DFT results

Calculations on ordered Bi₂Te₂.₅S₀.₅ (space group Cm) with r²SCAN + SOC (remark: The undoped crystal's own electrons and holes change the coefficient by 10 μV/K or more up to 10¹⁹ per cm³ at 300 K, up to 10²⁰ at 600 K and up to 10²⁰ at 900 K, and the second set's often at heavier doping and lower temperature too. Those values, of which some even have their sign reversed, hang on the gap, and on giving electrons and holes the same relaxation time. r2SCAN usually makes a gap too narrow. HSE06 gives these bands a gap of 0.04 eV) yield a undoped conductivity over relaxation time (best conducting, 300 K) of 1.1 ×10¹⁸ per Ω m s, a undoped conductivity over relaxation time (best conducting, 600 K) of 4.7 ×10¹⁸ per Ω m s, a undoped conductivity over relaxation time (best conducting, 900 K) of 9.1 ×10¹⁸ per Ω m s, a undoped conductivity over relaxation time (second, 300 K) of 0.93 ×10¹⁸ per Ω m s, a undoped conductivity over relaxation time (second, 600 K) of 4.0 ×10¹⁸ per Ω m s and a undoped conductivity over relaxation time (second, 900 K) of 7.9 ×10¹⁸ per Ω m s. Calculations on a GaAsSb (6.25% Sb)/In₀.₂₅Ga₀.₇₅As₀.₉₃₇₅Sb₀.₀₆₂₅ heterostructure, (001) orientation, at the in-plane lattice constant of GaAs with HSE06 + SOC yield an electron barrier from the first layer into the second of -0.191 eV, a hole barrier from the first layer into the second of -0.103 eV, a calculated first layer's gap of 1.13 eV and a calculated second layer's gap of 0.839 eV. Calculations on mobile holes (h⁺) in F5 K2 Y1 (space group Pnma) with HSE06 + SOC (remark: The holes are so heavy that they may hop rather than move in bands, which the calculation assumes) yield a Seebeck coefficient at 600 K (doping 1e+18 per cm³) of 835 μV/K, a Seebeck coefficient at 600 K (doping 1e+19 per cm³) of 637 μV/K, a Seebeck coefficient at 600 K (doping 1e+20 per cm³) of 438 μV/K and a Seebeck coefficient at 600 K (doping 1e+21 per cm³) of 239 μV/K. Calculations on Al3 Cr1 (space group C2/m) with r2SCAN meta-GGA yield an elastic constant (C44) of 92.7 GPa, an elastic constant (C55) of 71.0 GPa, an elastic constant (C66) of 98.1 GPa, an elastic constant (C15) of 3.8 GPa, an elastic constant (C25) of 4.9 GPa and an elastic constant (C35) of -12.0 GPa. Calculations on the (20-1) surface of Sc5Rh (space group C2/m) (ending in Sc over Sc and Sc and, on the other side, ending in Sc over Sc and Rh) with r2SCAN meta-GGA yield a mean surface energy of 1.36 J/m² and a mean tensile surface stress averaged over directions of 1.2 N/m. With r2SCAN meta-GGA, we obtain for BaPtGeO6 (space group P312) (at 600 K) a frequency below which heat is carried in 100 nm grains (50%) of 59 cm-1 and a frequency below which heat is carried in 100 nm grains (90%) of 164 cm-1. Calculations on AgCd2AlS4 (space group I-42m) with r2SCAN meta-GGA yield a band centre from the valence band top (filled shells, S 3p) of -2.54 eV. With r2SCAN meta-GGA, we obtain for Nb4 Rh1 (space group Fmmm) a permittivity at 633 nm (ε1) of -10 and a permittivity at 633 nm (ε2) of 21. Calculations on the Al1 Ru6 Si5(001) surface (space group Immm) (top layer Ru₂Si₂, then Ru₂AlSi) with r2SCAN meta-GGA yield an outer atoms move out from slab middle (Si) of 0.00 Å and an outer atoms move out from slab middle (Ru) of -0.06 Å. Calculations on I4/mcm TiSb2(101) on Fm-3m SrS(100) with r²SCAN+rVV10 with HSE06 band edges (remark: this method failed a lab check: a barrier's change between two metals on one substrate) yield an electron barrier of 1.00 eV and a hole barrier of 2.41 eV. Calculations on Cs2 F4 O2 Re1 (space group C2/m) with HSE06 hybrid DFT yield a sizes of the largest moments within atomic spheres (Re) of 0.44 μB. Calculations on the C₇H₈BNO₂(011) surface (space group P2₁2₁2₁) (top layer H (out of CH₂), then 2 H (out of CH₃O), CH, CH, CHO (out of CH₃O), 2 H, HO, C, C, CH (out of CH₂) and CHB) with r²SCAN+rVV10 yield a filled surface states above valence top of 0.14 eV and a tensile surface stress averaged over directions of 0.0 N/m.